DFT results

compound & symmetry & case & functional & half the trace of the surface stress tensor (tensile positive) [N/m] \\
\hline
RhZr & Cmcm, No. 63 & (021) face, RhZr-terminated, with Zr beneath & DFT (r2SCAN) & 1.0 \\